Computed values

Formula & Space group & Method & Remark & Formation energy per atom [eV atom⁻¹] & experimental value \\
\hline
Mo1 Ti2 & I4/mmm, tetragonal & DFT (PBEsol) & - & -0.06 & - \\
Ba6 Ga1 Sb2 & P-62m, hexagonal & r²SCAN+rVV10 & - & -0.84 & - \\
Sr2Co3O5 & Immm & DFT (PBEsol) & - & -1.59 & - \\
Cs2 Pd1 Sn2 Te9 Tl2 & Fmmm, orthorhombic & r²SCAN+rVV10 & - & -0.50 & - \\
Be1 Cs4 Sb2 & R-3m, rhombohedral & PET-OMat-S (machine-learned potential) & - & -0.36 & - \\
Br1 F2 Rb1 & R-3m, rhombohedral & DFT (PBEsol) & - & -1.82 & - \\
CsNaCd2Sb2 & P-3m1 & WC & - & -0.40 & - \\
B1 C1 Cu2 In2 Rh4 & I4/mmm, tetragonal & SCAN & doubtful: it includes the strain energy of another functional's geometry & -0.17 & - \\
tin monoselenide & Pm-3m, cubic & DFT (r2SCAN) & - & -0.11 & SnSe (Pnma): formation enthalpy = -21.5 kcal/mol (298 K) \\
Pt2 Rh1 Ta1 & P4/mmm, tetragonal & DFT (r2SCAN) & - & -0.72 & - \\
Fe4 O12 Pb1 V2 & R3m, rhombohedral & r²SCAN+U & - & -1.88 & - \\
Al4 Au5 & Immm, orthorhombic & DFT (r2SCAN) & - & -0.30 & - \\